DFT results

| Compound | Space group | Method | Result |
|---|---|---|---|
| thallium osmium chloride (Tl3OsCl7) | Cm | r2SCAN+rVV10 | electron density of states mass 6.1 m_e; effective density of conduction states at 300 K 3.7e+20 per cm³; distance to the next conduction band of its spin 0.00 eV; hole mass 2.7 m_e; hole density of states mass 2.8 m_e; effective density of valence states at 300 K 1.2e+20 per cm³ |
| sodium copper zirconium sulfide (NaCuZrS3) | Cmcm | r2SCAN | electron density of states mass 1.6 m_e; effective density of conduction states at 300 K 5.3e+19 per cm³; distance to the next conduction band 0.00 eV; hole mass 0.68 m_e; hole density of states mass 1.7 m_e; effective density of valence states at 300 K 5.5e+19 per cm³ |
| Gd4O4Se3 | Amm2 | r2SCAN | electron density of states mass 0.45 m_e; effective density of conduction states at 300 K 7.5e+18 per cm³; distance to the next conduction band of its spin 1.07 eV; distance to the conduction bottom of the other spin 0.08 eV; hole mass 0.69 m_e; hole density of states mass 1.0 m_e |
| cesium sulfide (CsS2) | I-42d | r2SCAN+rVV10 | electron density of states mass 1.9 m_e; effective density of conduction states at 300 K 6.5e+19 per cm³; distance to the next conduction band 0.40 eV; hole mass 4.5 m_e; hole density of states mass 7.4 m_e; effective density of valence states at 300 K 5.1e+20 per cm³ |
| cesium lead rhodium fluoride (CsPbRhF6) | Imma | r2SCAN | electron density of states mass 8.0 m_e; effective density of conduction states at 300 K 5.7e+20 per cm³; distance to the next conduction band 0.98 eV; hole mass 2.2 m_e; hole density of states mass 2.0 m_e; effective density of valence states at 300 K 7.1e+19 per cm³ |
| silver palladium gold oxide (AgPdAuO4) | Imma | r2SCAN | electron density of states mass 9.0 m_e; effective density of conduction states at 300 K 6.7e+20 per cm³; distance to the next conduction band 0.24 eV; hole mass 2.1 m_e; hole density of states mass 3.4 m_e; effective density of valence states at 300 K 1.6e+20 per cm³ |
| monoclinic Gd2Mo3O12 | - | r2SCAN | electron density of states mass 2.5 m_e; effective density of conduction states at 300 K 9.9e+19 per cm³; distance to the next conduction band of its spin 0.00 eV; distance to the conduction bottom of the other spin 0.05 eV; hole mass 9.8 m_e; hole density of states mass 13 m_e |
| Pu4PCl5 | C2/m | r2SCAN+rVV10 | electron density of states mass 9.0 m_e; effective density of conduction states at 300 K 6.8e+20 per cm³; distance to the next conduction band of its spin 0.00 eV; hole mass 2.5 m_e; hole density of states mass 4.2 m_e; effective density of valence states at 300 K 2.2e+20 per cm³ |
| K3SiS3 | C2/m | r2SCAN+rVV10 | electron density of states mass 0.87 m_e; effective density of conduction states at 300 K 2e+19 per cm³; distance to the next conduction band 0.85 eV; hole mass 1.8 m_e; hole density of states mass 4.6 m_e; effective density of valence states at 300 K 2.5e+20 per cm³ |
| SrMo2O2(P2O7)2 | P21/c | r2SCAN+U | electron density of states mass 25 m_e; effective density of conduction states at 300 K 3.2e+21 per cm³; distance to the next conduction band of its spin 0.00 eV; hole density of states mass 24 m_e; effective density of valence states at 300 K 3e+21 per cm³; distance to the next valence band of its spin 0.00 eV |
| Tb2Co(SO4)2(TeO3)2 | P-1 | r2SCAN+U | electron density of states mass 11 m_e; effective density of conduction states at 300 K 9.3e+20 per cm³; distance to the next conduction band of its spin 0.32 eV; distance to the conduction bottom of the other spin 0.37 eV; hole mass 12 m_e; hole density of states mass 7.1 m_e |
| magnesium platinum plutonium oxide (MgPtPuO6) | P-31c | r2SCAN | electron density of states mass 30 m_e; effective density of conduction states at 300 K 4.2e+21 per cm³; distance to the next conduction band of its spin 0.00 eV; hole mass 20 m_e; hole density of states mass 17 m_e; effective density of valence states at 300 K 1.7e+21 per cm³ |